Calculated properties

Crystal & Space group & Functional & Result \\
\hline
TaN & P-62m & r2SCAN+rVV10 & conventional cell volume 67.74 Å³; number of formula units Z 3 \\
SrNiCu$_4$ & #187 & DFT-PBEsol & volume of the conventional unit cell 89.81 Å³; number of atoms in the cell 6 \\